ordered AlSb0.5As0.5 in P-4m2 / r²SCAN+rVV10 / highest lattice vibrational frequency 378 cm-1 / ⟨ωph⟩ 218 cm-1 / TD derived from the average phonon frequency 418 K / largest phonon DOS gap 108 cm-1 / vibrational energy at 0 K 40.5 meV per atom / specific isochoric heat capacity cv at T = 298 K 0.356 J g⁻¹ K⁻¹
Ti2V2Mo3 in R-3m / r2SCAN / DOS at the Fermi level 0.93 per eV per atom
MnPt3O8 (manganese platinum oxide) in R-3m, 600 K / r²SCAN+rVV10 / frequency below which phonons contribute 50% of κL in 100 nm grains 109 cm-1 / frequency below which phonons contribute 90% of κL in 100 nm grains 224 cm-1
intermetallic V12Rh3Ga in Pmmm / r2SCAN / DOS at the Fermi level 0.70 per eV per atom
intermetallic Tb2Pd2Sn in P4/mbm / r2SCAN / imaginary part of the interband dielectric function at 3 eV 16 / imaginary part of the interband dielectric function at 5 eV 6.5
Ba2RuZnN (barium ruthenium zinc nitride) in P4/mmm / r2SCAN / frequency of the lowest Γ-point optical mode (negative values denote imaginary frequencies) 25.57 cm-1
AcOI (actinium oxyiodide) in P4/nmm / HSE06 / calculated VBM–CBM gap 4.81 eV
trigonal La2O3(0001) with a Fe(111) overlayer / r²SCAN+rVV10 with HSE06 band edges (remark: this method failed a lab check: a barrier's change between two metals on one substrate) / electron Schottky barrier 1.56 eV / hole Schottky barrier 3.72 eV